Crystal & Symmetry & Method & Result \\
\hline
monoclinic Cs$_{2}$AmCl$_{8}$ & C2/m, monoclinic & r2SCAN+rVV10 & m*$_{DOS}$ (electrons) 14 m_0; N$_{C}$ (300 K) 1.3e+21 cm^-3; splitting between the lowest CB and the next like-spin CB 0.00 eV; hole effective mass 2.6 m_0; density of states effective mass of holes 6.7 m_0; effective valence band density of states (300 K) 4.4e+20 cm^-3 \\
monoclinic K$_{2}$TcI$_{6}$ & P2$_{1}$/c, monoclinic & HSE06 & high-frequency dielectric constant ε$_{∞}$ 4.74; n 2.18; birefringence magnitude 0.005; normal-incidence reflectivity from ε$_{∞}$ 0.137; optical polarizability 45.5 Å³ per formula unit \\